DFT results

* SrMg23O24 [Fmmm]: HSE total magnetic moment 0.00 μB per formula unit
* Zn₃CoN [P4/mmm, tetragonal]: DFT-LDA total spin moment 0.43 μB per formula unit
* Cu4Zn3Al [R-3m]: r²SCAN net moment 0.00 μB/formula unit
* TiPtSi [F-43m]: r²SCAN+rVV10 magnetic moment 0.00 μB per formula unit
* GdIn [Pmmm, orthorhombic]: r²SCAN net moment 0.00 μB per formula unit
* MnPd6Sb [P4/mmm]: r²SCAN total magnetic moment 0.00 μB/formula unit
* BaAgCuGeS₄ [I4̄, tetragonal]: HSE total spin moment 0.00 μB per formula unit
* Ti₄Al₂Bi [I4/mmm, tetragonal]: r²SCAN net moment 0.00 μB per formula unit
* BaFeSn [Cmcm, orthorhombic]: r²SCAN (remark: the magnetic order is undecided) magnetic moment per formula unit 2.75 μB
* Rb₄CoS₄ [P4̄2₁c, tetragonal]: r²SCAN magnetic moment 0.00 μB/formula unit
* BaInIO₆ [P312, trigonal]: GGA-PBE net magnetic moment 0.00 μB/formula unit
* ZnGa(CN₂)N [Pmn2₁, orthorhombic]: r²SCAN+rVV10 total spin moment per formula unit 0.00 μB
* LiAg₂NpSe₄ [P2/m, monoclinic]: r²SCAN magnetic moment 2.26 μB/formula unit
* YAl [Cmcm, orthorhombic]: GGA-PBEsol (remark: the magnetic order is undecided) total spin moment 0.2 μB/formula unit
* RuPd₈ [I4/mmm, tetragonal]: DFT-LDA magnetic moment per formula unit 1.91 μB
* Mn₃TiN₄ [Pm3̄m, cubic]: r²SCAN (remark: the magnetic order is undecided) magnetic moment 3.48 μB per formula unit